PBEsol predicts that 6H-zinc sulfide has a lowest q = 0 optical phonon frequency ν_opt (minus sign if imaginary) of 42.06 cm⁻¹, an average ε∞ of 6.073, a static refractive index n(0) averaged over directions of 2.464 and a birefringence n∥ − n⊥ relative to the optic axis of 0.008. When ZnS (phase not stated) is measured, the electronic permittivity is 5.13. When ZnS (wurtzite, P63mc) is measured, the size of the birefringence is 0.02. When ZnS (zincblende, F-43m) is measured, the refractive index is 2.4 (300 K). r2SCAN predicts that Sc11Ge10 (space group I4/mmm, No. 139) (T = 300 K) (remark: metallic, and in good metals electrons carry most of the heat; the lattice part leaves out scattering by electrons, so may be too high) has a lattice thermal conductivity of 2.1 W m⁻¹ K⁻¹, a lattice thermal conductivity without isotope scattering of 2.1 W m⁻¹ K⁻¹, a lattice thermal conductivity at a grain size of 100 nm of 1.6 W m⁻¹ K⁻¹, a thermal diffusivity α (lattice only) of 1.0 mm²/s, a volumetric heat capacity at constant volume of 2.02 MJ/(m³ K) and a heat-capacity-weighted anharmonic linewidth (% of frequency) of 1.3. r2SCAN predicts that the (010) Ce2NiB10 surface (space group Pbam, No. 55) (outermost layer 2 B, subsurface Ce) has a work function of 3.41 eV. r²SCAN+rVV10 predicts that Rb2UNp2S6 (space group C2/m, No. 12) has an energy separation between the spin-up and spin-down valence band maxima of 0.24 eV and an onset of opposite-spin states above the bottom of the conduction band of 0.84 eV. r²SCAN+rVV10 with HSE06 band edges gives a cubic KBr(100)/tetragonal AgYTe2(100) heterostructure a VBM of KBr relative to AgYTe2 of -0.861 eV and a CBM of KBr relative to AgYTe2 of 3.22 eV. PBEsol+D3 gives Cs2AuH5 (space group I4mm, No. 107) a formation energy per atom of -0.29 eV/atom. HSE06 gives CsRbWF6 (space group P-31c, No. 163) a magnitude of the largest W magnetic moment within atomic spheres of 0.95 μ_B. r²SCAN+rVV10 gives Cs3BiF (space group P21/c, No. 14) a calculated electronic band gap of 0.66 eV. PET-OMat-S (machine-learned potential) gives BeCu2BrCl3 (space group Cm) (-0.8% biaxial strain in the (010) plane) a lowest q = 0 optical phonon frequency ν_opt (minus sign if imaginary) of 49.79 cm⁻¹. r2SCAN predicts that Zr2SSeTe2 (space group Pmm2, No. 25) has a reflectance at 589 nm of 36.77 %, a refractive index at 589 nm of 3.452, an extinction coefficient at 589 nm of 1.420, a refractive index at 193 nm of 1.662 and an extinction coefficient at 193 nm of 1.464. r²SCAN with spin–orbit coupling predicts that electrons in the conduction band of CaPd(BO3)2 (space group R-3, No. 148) has a peak thermoelectric power factor per relaxation time at 300 K of 25 ×10¹⁰ W/(m K² s), a peak thermoelectric power factor per relaxation time at 600 K of 28 ×10¹⁰ W/(m K² s) and a peak thermoelectric power factor per relaxation time at 900 K of 26 ×10¹⁰ W/(m K² s). r2SCAN gives the (110) surface of PdIn (space group Pm-3m) (ending in PdIn over PdIn) a half the trace of the surface stress tensor (tensile positive) of 2.9 N/m. r²SCAN with HSE06 band edges predicts that Au3Zr on amorphous Al2O3 (remark: a learned potential made the glass; doubtful) has a p-type SBH of 4.035 eV. HSE06 gives SrAs2Sc2O7 (space group R32) a calculated lowest direct band-gap energy E_dir of 5.624 eV. r²SCAN+rVV10 with HSE06 band edges predicts that an orthorhombic Sr2Sn(001)/cubic ZnS(100) heterostructure has a VBM of Sr2Sn relative to ZnS of 1.93 eV and a CBM of Sr2Sn relative to ZnS of -0.947 eV. r2SCAN gives a Sb dopant on a Zr site (SbZr) in a-Zr33.33O66.67 (at.%) (site-to-site average) (remark: the same calculation in HSE06 failed its lab check; a learned potential made the glass) a (0/+) defect level above the top of the valence band of 2.97 eV, a (-/0) defect level above the top of the valence band of 1.86 eV and a (-/+) defect level above the top of the valence band of 2.41 eV. HSE03 gives Mg3La3Pt2Ag (space group P-62m, No. 189) a calculated electronic band gap of 0.00 eV. r2SCAN predicts that K2Pb2Ge2O7 (space group P-3, No. 147) has an electron Fröhlich coupling constant of 3.20, a polaron binding energy for electrons of 117 meV, an electron-polaron mass m_pol of 1.2 m_e, a hole Fröhlich coupling constant of 8.21 and a mean longitudinal optical phonon energy of 35 meV. r²SCAN+D3(BJ) predicts that rhombohedral barium bismuthate (space group R-3, No. 148) (ε_[0001] = +0.8%, uniaxial) has a ΔE vs. the undeformed cell of 0.429 meV/atom and a uniaxial stress (tension positive) of 1.040 GPa. r²SCAN with spin–orbit coupling gives ZrCoIrGa (space group F-43m) a MAE per unit volume of -2.62 MJ/m³ and a magnetic anisotropy energy (MAE) of -0.99 meV per magnetic atom. r2SCAN predicts that YCo5P2 (space group Immm) has a formation energy per atom of -0.53 eV/atom. r2SCAN gives TiCoZn2 (space group Pmmn, No. 59) a worst-axis ρ0λ of 61.8 ×10⁻¹⁶ Ω m². r2SCAN predicts that a neutral Fe vacancy (VFe) in magnesium iron hydride (space group Fm-3m, No. 225) (36-atom supercell, referenced to the pure elements) has an E_f of 6.85 eV. r2SCAN predicts that YPd5Sn2 (space group Immm) has a V/N of 18.9 Å^3/atom. vdW-DF3-opt1 predicts that dicalcium cuprate (space group Immm, No. 71) has a N(E) within ~0.4 eV of EF of 0.130 states/eV per atom. r²SCAN with spin–orbit coupling predicts that Ir3Ge7 (space group Im-3m, No. 229) (remark: The undoped crystal's own electrons and holes change the coefficient by 10 μV/K or more up to 10²¹ per cm³ at 300 K, up to 10²¹ at 600 K and up to 10²¹ at 900 K, and the second set's often at heavier doping and lower temperature too. Those values hang on the overlap, and on giving electrons and holes the same relaxation time. HSE06 gives these bands no gap) has a Seebeck coefficient α at 300 K without doping of 38 uV/K, a Seebeck coefficient α at 600 K without doping of 43 uV/K and a Seebeck coefficient α at 900 K without doping of 33 uV/K. r2SCAN gives La2Ni4InAl (space group P-3m1, No. 164) a Bader partial charge averaged over La sites of 1.39 e, a Bader partial charge averaged over Ni sites of -0.95 e, a Bader partial charge averaged over In sites of -0.08 e and a Bader partial charge averaged over Al sites of 1.08 e. r2SCAN predicts that Sr5In4Sn (space group P4/mmm) has a dip position in the reflection spectrum of 540 nm and a reflectivity at the dip wavelength of 51 %. SOGGA11 predicts that ZrPtCuAl (space group F-43m, No. 216) has a lowest q = 0 optical phonon frequency ν_opt (minus sign if imaginary) of 76.39 cm⁻¹. r²SCAN shifted to the HSE06 gap gives K2BeSnF6 (space group P1, No. 1) a long-wavelength refractive index of 1.46, an ion-clamped dielectric constant of 2.14, a refractive index at 589 nm of 1.48, a long-wavelength Δn of 0.015, an optical birefringence at 589 nm of 0.019 and a Vd of 39. r2SCAN gives YBiO4 (space group I41/a) (remark: has imaginary modes) an ion-clamped dielectric constant of 5.44, an optical index n of 2.33, a Δn of 0.088, a R (below Eg) of 0.160, a clamped-ion polarisability of 11.3 Å³ per formula unit and a maximum polar-mode LO frequency ωLO of 651 cm⁻¹. r2SCAN gives Sc2RhSi2 (space group P4/mbm, No. 127) an electric field gradient Vzz at Sc of -1.10 ×10²¹ V/m², a (Vxx − Vyy)/Vzz at the Sc site of 0.23, an unsigned quadrupole coupling constant (QCC) of Sc of 5.84 MHz, a highest pure quadrupole resonance frequency of scandium of 1.25 MHz, an electric field gradient Vzz at Rh of -1.54 ×10²¹ V/m² and a (Vxx − Vyy)/Vzz at the Rh site of 0.00.